Calculated properties

Calculations on Co10Be11Al5 in P4/mmm with PBEsol yield a net moment of 0.00 μB/formula unit. Calculations on the Na-Hg-Bi compound NaHgBi in F-43m with r2SCAN yield a net moment of 0.00 μB/formula unit. With r2SCAN, we obtain for barium silver oxide (BaAgO2) in P4/mmm a net moment of 0.00 μB/formula unit. With r2SCAN+rVV10, we obtain for Rb2PuO2Cl4 in C2/m a net moment of 0.00 μB/formula unit. With r2SCAN+U, we obtain for Ni9O8F2 in R-3m a net moment of 0.00 μB/formula unit. With r2SCAN, we obtain for Hf2Si in Pnma a net moment of 0.00 μB/formula unit. Calculations on hafnium tantalum carbide (HfTa2C3) in Immm with r2SCAN yield a net moment of 0.00 μB/formula unit. Calculations on gallium arsenide in Pnnm with r2SCAN yield a net moment of 0.00 μB/formula unit. With r2SCAN, we obtain for BiB7O12 in P1 a net moment of 0.00 μB/formula unit. With r2SCAN+U, we obtain for ZnCoGe2O6 in P21/c a net moment of 0.00 μB/formula unit. Calculations on calcium aluminum arsenide (Ca3AlAs3) in Pnma with r2SCAN yield a net moment of 0.00 μB/formula unit. Calculations on C6H18MnN4Se3Sn in P-1 with r2SCAN+rVV10 yield a net moment of 0.00 μB/formula unit.